Computed values

crystal  symmetry  theory  atomisation energy per atom calculated with AFQMC [eV atom⁻¹]  relative correlation contribution to the cohesive energy [%]
LiAl(SeO4)2  C2/m  AFQMC on cohesion (with the RPA's size correction)  4.21  51
Li5AsSe4Cl2  Amm2  AFQMC on cohesion (with the RPA's size correction)  3.31  37.5
SrCuTeF  P4/nmm  AFQMC on cohesion (with the RPA's size correction)  4.22  34.5